According to r2SCAN, amorphous Al0.6Zr0.4O1.7 (remark: a learned potential made the glass) has an ε(0) of 15.117.
According to HSE06+D3(BJ), orthorhombic Se8 V1 W3 (#25) (-1% biaxial strain in the (010) plane) has a mean density of states in a window of roughly ±0.4 eV centred on EF of 0.171 states/eV per atom.
At the HSE06 level, tetragonal Ag3 F10 K4 (#139) shows a calculated band gap of 0.00 eV.
At the r2SCAN with HSE06's shift level, amorphous In0.83Sn0.1Si0.07O1.585 (remark: a learned potential made the glass) shows an optical constant n at 633 nm of 2.087.
According to DSH, CsKIn2O2 (Cm) has a calculated band gap of 1.71 eV.
At the r2SCAN level, Eu2PtSi3 (P6/mmm) shows a D(EF) of 0.81 per eV per atom.
According to r2SCAN, BaLaRh2In4 (Amm2) has a calculated band gap of 0.00 eV.
At the r2SCAN+rVV10 with HSE06 band edges level, the NaYS2 (0001)/BaHfN2 (001) heterojunction, coincidence cell 2 shows a valence band discontinuity ΔEv (positive if higher in NaYS2) of -2.40 eV and a conduction band discontinuity ΔEc (positive if higher in NaYS2) of -1.36 eV.
According to r2SCAN+U shifted to the HSE06 gap, orthorhombic Fe1 Mn1 O8 P2 (#26) has a direct absorption edge (α = 1 μm⁻¹) of 2.88 eV, a calculated absorption onset relative to the band gap of 0.00 eV, a direct absorption edge (α = 10 μm⁻¹) of 3.62 eV, a direct absorption coefficient at 589 nm of 0.00 per μm and a photovoltaic efficiency limit of a 0.5 μm film from direct optical transitions of 5.6 %.
At the HSE06 level, interstitial O in MgO (Fm-3m) shows a donor level (0/+) above Ev of 0.50 eV, a donor level (0/+) below Ec of 6.04 eV, a transition level (2-/0) above Ev of 5.00 eV and a transition level (2-/0) below Ec of 1.54 eV.
According to r2SCAN, monoclinic Al3 Mg1 Zn1 (#11) has a mean net atomic charge of Mg from Bader analysis of 1.55 e, a mean net atomic charge of Zn from Bader analysis of -1.70 e and a mean net atomic charge of Al from Bader analysis of 0.05 e.
At the PBEsol level, tetragonal Nb7 Ti1 (#123) shows a mean density of states in a window of roughly ±0.2 eV centred on EF of 1.619 states/eV per atom.